Computed values

Calculations on Li2PdIn [#216] with CHGNet 0.3.0 (machine-learned potential) yield a cell volume V (16 atoms) of 265.7 Å³.
With GGA-PBEsol, we obtain for Ta3W5 [#25] a conventional cell volume (Z = 1) of 132.9 Å³.
With r²SCAN, we obtain for yttrium orthoborate [#19] a volume of the unit cell (20 atoms) of 235.0 Å³.
Calculations on ScSnSe2Br [#62] with GGA-PBE yield a volume of the conventional unit cell (20 atoms) of 596.0 Å³ and a volume per atom of 29.80 Å³.
Calculations on PtCu2In [#123] with GGA-PBEsol yield a unit cell volume of 57.55 Å³ and a number of atoms in the cell of 4.
With r²SCAN, we obtain for Cr4SiSe8 [#216] a volume of the conventional unit cell of 1129 Å³ and a number of formula units Z of 4.
Calculations on Ca6PtAg [Amm2] with r²SCAN+D3(BJ) yield a unit cell volume of 504.4 Å³ and a number of atoms in the cell of 16.
Calculations on Ga3P3H2 [#160] with PBE+D3(BJ) yield a unit-cell volume (hexagonal axes) of 413.8 Å³ and a number of formula units Z of 3.